Simulation summary

KTl2Ag3S3 in P6_3/mmc by HSE06 -> calculated band gap 0.95 eV
Cd2Cl3 in C2/m by HSE06 -> calculated band gap 3.10 eV
BaTi3S6 in R-3 by LDA -> calculated band gap 0.00 eV
NaOH in Cm by r²SCAN+rVV10 -> calculated band gap 4.51 eV
K2MgSbI in Pmmn by optB86b-vdW -> calculated band gap 0.99 eV
zinc-blende AlP in F-43m, +0.8% biaxial strain in the (110) plane by GW (G₀W₀@LDA) -> calculated band gap 2.32 eV; vs measured: unstrained AlP (F-43m): band gap 2.45 eV (300 K, indirect)
Hg3Se2F2 in I213 by HSE06+D3 -> calculated band gap 2.73 eV
T-lanthanum cuprate in I4/mmm, +3% biaxial strain in the (001) plane by PBE -> calculated band gap 0.00 eV